Calculated properties

Zr2BP [P63/mmc]
functional: PBEsol
net moment: 0.00 μB/atom